Computed values

α-GeSe (Pnma) by LDA => unit-cell volume (8 atoms) 175.1 Å³